{"formula": "YLaI2Cl4", "sg": "C2", "xc": "r²SCAN+U, at the ground state's structure", "estimated depth of the Ce³⁺ 5d level below the conduction band edge [eV]": 0.76}
{"formula": "LiYI4", "sg": "P2/c", "xc": "r²SCAN+U, at the ground state's structure", "estimated depth of the Ce³⁺ 5d level below the conduction band edge [eV]": 0.81}
{"formula": "LaOI", "sg": "P4/nmm", "xc": "r²SCAN+U, at the ground state's structure", "estimated depth of the Ce³⁺ 5d level below the conduction band edge [eV]": 0.60}
{"formula": "Ga2SrBaLi2N4", "sg": "P2_1/c", "xc": "r²SCAN+U, at the ground state's structure", "estimated depth of the Ce³⁺ 5d level below the conduction band edge [eV]": 0.02}
{"formula": "GdNaF4", "sg": "P1", "xc": "r²SCAN+U, at the ground state's structure", "estimated depth of the Ce³⁺ 5d level below the conduction band edge [eV]": 0.74}
{"formula": "KGdC2O6", "sg": "C2/c", "xc": "PBEsol, at the ground state's structure", "estimated depth of the Ce³⁺ 5d level below the conduction band edge [eV]": 0.70}
{"formula": "LuKO2", "sg": "R-3m", "xc": "r²SCAN+U, at the ground state's structure", "estimated depth of the Ce³⁺ 5d level below the conduction band edge [eV]": 0.62}